Computed values

triclinic TiAl7O12 (P1, no. 1) was studied in r2SCAN, where its unit cell volume (20 atoms) equals 171.2 Å³ and its volume per atom equals 8.558 Å³.
Within r2SCAN, C15 ZrFe2 (Fd-3m) is found to have a volume of the conventional unit cell (24 atoms) of 358.1 Å³ and a volume per atom of 14.92 Å³.
Within HSE06, rhombohedral IrCu (R-3m, no. 166) is found to have a unit cell volume (hexagonal axes, Z = 3) of 78.94 Å³.
rhombohedral Y3N2 (R-3m, no. 166) was studied in MACE-MPA-0 (machine-learned potential), where its unit cell volume (hexagonal axes) equals 280.6 Å³ and its number of formula units Z equals 3.
wurtzite GaAs was studied in GFN1-xTB (tight binding), where its volume of the unit cell (Z = 2) equals 96.27 Å³.
Within PBEsol, Si3GeSn2 (I-4m2) is found to have a volume of the unit cell (12 atoms) of 300.2 Å³.
Within r2SCAN, rhombohedral La3Ir2Au (R-3c, no. 167) is found to have a unit-cell volume (hexagonal axes) of 955.1 Å³ and a number of atoms in the cell of 36.
monoclinic MgAgInSeS2 (Cm, no. 8) was studied in PBEsol, where its volume of the conventional unit cell equals 294.5 Å³ and its number of atoms in the cell equals 12.
Within PET-OMat-S (machine-learned potential), trigonal ScZr2N3 (P-3m1, no. 164) is found to have a unit cell volume of 71.54 Å³ and a number of atoms in the cell of 6.
Within PBEsol, Mg4RhCu (I422) is found to have a unit cell volume of 213.9 Å³ and a number of formula units Z of 2.
tetragonal Fe5CoNi4 (P4/mmm, no. 123) was studied in PET-OMat-S (machine-learned potential), where its volume of the unit cell (Z = 1) equals 112.0 Å³.
Within r²SCAN+D3(BJ)-ATM, monoclinic Y2In2Se5S (Cm, no. 8) is found to have a unit-cell volume of 565.6 Å³ and a number of formula units Z of 2.
Within r2SCAN, tetragonal HfGeO4 (I4_1/amd, no. 141) is found to have a volume of the conventional unit cell (24 atoms) of 278.4 Å³.
tetragonal Cu2AuInTiSe4 (P-42m, no. 111) was studied in r2SCAN, where its unit-cell volume (9 atoms) equals 224.8 Å³.
Within BLYP, B19 TiPd is found to have a unit cell volume (4 atoms) of 65.72 Å³ and a volume per atom of 16.43 Å³.
CdCl2-type CoCl2 (R-3m) was studied in r²SCAN+U+rVV10, where its unit cell volume (hexagonal axes, Z = 3) equals 187.9 Å³ and its volume per atom equals 20.88 Å³.
orthorhombic Lu2TiO5 (Cmcm, no. 63) was studied in r2SCAN, where its cell volume equals 443.6 Å³ and its number of atoms in the cell equals 32.
monoclinic YInI4 (C2/m, no. 12) was studied in LDA, where its volume of the unit cell (12 atoms) equals 471.1 Å³.
Within r2SCAN, PtTe (P63/mmc) is found to have a unit cell volume (Z = 2) of 87.51 Å³.
rhombohedral Na4AgI5 (R-3m, no. 166) was studied in HSE06, where its unit cell volume (hexagonal axes) equals 990.7 Å³ and its number of formula units Z equals 3.
Within PBE+U, monoclinic Cr2Si2O7 (C2/m, no. 12) is found to have a volume of the unit cell of 240.5 Å³, a number of formula units Z of 2 and a volume per atom of 10.93 Å³.
Within PET-OMat-S (machine-learned potential), monoclinic Ta2CrMoP4 (Pm, no. 6) is found to have a unit cell volume of 120.2 Å³ and a number of atoms in the cell of 8.
Within PBEsol, tiemannite (HgSe) is found to have a unit cell volume (8 atoms) of 232.2 Å³.
Within r2SCAN, tetragonal BaPr2ZnS5 (I4/mcm, no. 140) is found to have a unit cell volume of 861.1 Å³, a number of formula units Z of 4 and a volume per atom of 23.92 Å³.
hexagonal NbP (P-6m2, no. 187) was studied in revPBE, where its unit cell volume (Z = 1) equals 32.41 Å³.
Within r²SCAN+rVV10, monoclinic Tl2PaI2Br4 (C2/m, no. 12) is found to have a unit-cell volume of 671.4 Å³, a number of atoms in the cell of 18 and a volume per atom of 37.30 Å³.
Within PBEsol, cubic LiBeP (F-43m, no. 216) is found to have a unit cell volume (Z = 4) of 151.7 Å³.
Within HSEsol, kotoite-type Mg3(BO3)2 is found to have a volume of the unit cell (22 atoms) of 200.0 Å³.
CsCl-type RuGa was studied in r2SCAN, where its unit-cell volume equals 26.96 Å³ and its number of atoms in the cell equals 2.
BiNbO4 (Cmc21) was studied in r2SCAN, where its volume of the unit cell (Z = 4) equals 333.0 Å³ and its volume per atom equals 13.88 Å³.
Within r2SCAN, TiP-type ZrAs is found to have a volume of the unit cell (8 atoms) of 163.9 Å³ and a volume per atom of 20.49 Å³.
Within PBE, hexagonal Mn2Co3Ge (P6_3/mmc, no. 194) is found to have a unit cell volume (Z = 2) of 146.2 Å³.